{"formula": "tetragonal intermetallic Ti₅Ta₂FeCo₂", "sg": "P4/mbm, tetragonal", "xc": "r²SCAN", "density of states at the Fermi energy including spin-orbit interaction [per eV per atom]": 0.87, "E_coh with spin-orbit coupling [eV per atom]": 5.32}